DFT-r2SCAN predicts that Sr3PdP4 (space group Immm) has a bulk elastic modulus of 62 GPa.
As measured, CaGeO3 (Pnma) has a bulk modulus of 194 GPa (GdFeO3-type perovskite, isothermal, from high-pressure compression). PBE0 gives orthorhombic CaGeO3 perovskite a bulk elastic modulus of 202 GPa.
DFT-r2SCAN gives NiCuGaAl (space group No. 216) a bulk elastic modulus of 157 GPa.
DFT-r2SCAN predicts that ScPd4In3 (space group I4/mmm) has a bulk elastic modulus of 133 GPa.
DFT-r2SCAN gives BiTiTeO6 (space group No. 163) a bulk elastic modulus of 140 GPa.
SevenNet-l3i5 (machine-learned potential) predicts that TaNbAsP (space group No. 7) has a bulk elastic modulus of 184 GPa.
DFT-r2SCAN gives AgCrSnS4 (space group Imma) a bulk elastic modulus of 79 GPa.
DFT-r2SCAN predicts that ScCo2SiC (space group No. 63) has a bulk elastic modulus of 196 GPa.
r2SCAN+rVV10 gives P2S3 (space group P21/c) a bulk elastic modulus of 20 GPa.
DFT-r2SCAN predicts that SrRh2Bi2 (space group No. 11) has a bulk elastic modulus of 86 GPa.
DFT-r2SCAN gives NdIr4B4 (space group No. 86) a bulk elastic modulus of 247 GPa.
DFT-r2SCAN predicts that ScZr (space group No. 187) has a bulk elastic modulus of 75 GPa.
rVV10 gives WMo2S2Se4 (space group No. 8) a bulk elastic modulus of 52 GPa.
DFT-r2SCAN predicts that Na2SrSnS4 (space group No. 161) has a bulk elastic modulus of 30 GPa.
DFT-r2SCAN predicts that ordered Hf0.5Zr0.5O2 (space group No. 14) has a bulk elastic modulus of 220 GPa.
DFT-r2SCAN predicts that InRuF6 (space group R-3) has a bulk elastic modulus of 34 GPa.
DFT-PBEsol gives Mg4YPt2 (space group No. 136) a bulk elastic modulus of 71 GPa.
PET-OMat-S (machine-learned potential) gives Cr4Ga (space group I4/m) a bulk elastic modulus of 196 GPa.
DFT-r2SCAN predicts that PrMn2Si2 (space group No. 139) has a bulk elastic modulus of 90 GPa.
DFT-r2SCAN predicts that NaCaAlSi2O7 (space group P21) has a bulk elastic modulus of 88 GPa.
DFT-r2SCAN predicts that Cu2MnSiS4 (space group No. 121) has a bulk elastic modulus of 83 GPa.
PET-OMAD-S+D3(BJ) (machine-learned potential) gives In4Te2SeS (space group No. 160) a bulk elastic modulus of 33 GPa.
DFT-r2SCAN predicts that SrGa2H2 (space group P-3m1) has a bulk elastic modulus of 50 GPa.
DFT-r2SCAN predicts that La7Ru3 (space group No. 62) has a bulk elastic modulus of 40 GPa.
DFT-r2SCAN predicts that La2MoN3 (space group No. 71) has a bulk elastic modulus of 154 GPa.
PET-OMat-S (machine-learned potential) gives ordered Hf0.25Ti0.75C (space group No. 65) a bulk elastic modulus of 243 GPa.
r2SCAN+U predicts that MnPtTeO6 (space group No. 163) has a bulk elastic modulus of 134 GPa.
r2SCAN+U gives CsAgFeCrV2O9 (space group No. 11) a bulk elastic modulus of 50 GPa.
DFT-r2SCAN gives Ca2VNi2 (space group No. 12) a bulk elastic modulus of 64 GPa.
MACE-MPA-0 (machine-learned potential) gives LaZnGa3 (space group I-4m2) a bulk elastic modulus of 68 GPa.
DFT-PBEsol predicts that ZnIn6SnN8 (space group No. 111) has a bulk elastic modulus of 137 GPa.
DFT-r2SCAN gives BiInV2O8 (space group No. 164) a bulk elastic modulus of 105 GPa.